DFT results

optPBE-vdW run on ordered BeZn0.5Cd0.5Te2 in Pm finished: shear modulus (Hill average) = 24.46 GPa, Young's modulus (Hill average) = 62.20 GPa, Poisson's ratio (Hill average) = 0.272, longitudinal speed of sound in a polycrystal = 3.838 km/s, transverse speed of sound in a polycrystal = 2.150 km/s
GGA-PBEsol run on NbCo6Al5 intermetallic in Cmmm finished: bulk modulus = 194 GPa
r²SCAN run on ZrInAl in I41/amd, face: (1 1 6) finished: surface energy of the lowest termination of (116) = 1.01 J/m², work function of the lowest termination of (116) = 4.27 eV
r2SCAN with HSE06 band edges run on sulvanite-type copper niobium sulfide, H_i defect, in the growth regime where the defect forms most readily finished: formation energy with Fermi level in mid gap = 1.97 eV